| formula | symmetry | functional | unit cell volume (hexagonal axes) [Å³] | number of atoms in the cell | volume per atom [Å³] |
|---|---|---|---|---|---|
| CdHg3Se2Te2 | R3m | PBEsol | 755.1 | 24 | 31.46 |